DFT results

| compound | symmetry | method | result |
|---|---|---|---|
| hexagonal HfB$_2$ | - | HSE06 | cell volume V 29.60 Å³; number of formula units Z 1 |
| Hg$_2$AgBSe$_4$ | I-4 | r2SCAN+rVV10 | conventional cell volume (16 atoms) 380.3 Å³ |